Calculated properties

Compound; Symmetry; observed; Theory; Result
CsK2Cu3As2; R-3m, #166; -; r2SCAN+rVV10 shifted to the HSE06 gap; "refractive index extrapolated to infinite wavelength 2.63; high-frequency dielectric constant 6.93; n(589 nm) 3.20; long-wavelength Δn 0.127; Δn at 589 nm 0.446; direct absorption onset at α = 1 μm⁻¹ 1.95 eV"
orthorhombic CuGeO3; Pmma; electronic permittivity = 3 (along y); r2SCAN+rVV10 shifted to the HSE06 gap; "refractive index extrapolated to infinite wavelength 1.89; high-frequency dielectric constant 3.58; n(589 nm) 1.94; long-wavelength Δn 0.156; Δn at 589 nm 0.182; Abbe number 24"
Na2CuAs; Cmcm; -; r2SCAN shifted to the HSE06 gap; "refractive index extrapolated to infinite wavelength 2.98; high-frequency dielectric constant 8.87; long-wavelength Δn 0.832; Δn at 589 nm 1.636; direct absorption onset at α = 1 μm⁻¹ 1.63 eV"
C40H28CuN2O6; P-1, #2; -; r2SCAN+rVV10 shifted to the HSE06 gap; "refractive index extrapolated to infinite wavelength 1.93; high-frequency dielectric constant 3.74; n(589 nm) 2.12; long-wavelength Δn 0.571; Δn at 589 nm 0.892; direct absorption onset at α = 1 μm⁻¹ 2.48 eV"